As measured, CsAuO (tetragonal, KAgO type, I-4) has a density of 7.26 g/cm³ (directly measured density). r2SCAN+rVV10 gives CsAuO [I4/mmm, No. 139] a mass per unit volume of 7.35 g/cm³, an energy relative to competing phases of -48 meV/atom and an E_coh of 3.43 eV/atom.
r2SCAN+U+rVV10 gives FeNbI6 [P1] a theoretical band gap Eg of 0.3 eV.
r2SCAN+D3(BJ)-ATM gives AgCu₂Al [P6̄m2, No. 187] a DOS within ~0.2 eV of EF of 0.346 states/eV per atom and a mean Fermi speed of 9.537 10⁵ m/s.
Measurements on unstrained BAs (zincblende, F-43m) find a band gap of 1.82 eV. GW (G₀W₀@PBE) predicts that cubic BAs (+3.6% axial strain in the [111] direction) has a theoretical band gap Eg of 1.6 eV.
r2SCAN+rVV10 gives BaMgSn [P4/nmm] a K0 of 35 GPa.
HSE06@PBE predicts that Ta₃NbN₄O₄ [Cm, No. 8] has a theoretical band gap Eg of 3.4 eV.
r²SCAN gives LaMg₂TaO₆ [P2₁, No. 4] a mass per unit volume of 6.54 g/cm³, an energy relative to competing phases of 78 meV/atom and an E_coh of 6.46 eV/atom.
GGA-PBEsol predicts that an atomically thin sheet of ScNbN₂Br₂ (remark: doubtful) has a CBM depth below vacuum of 6.1 eV.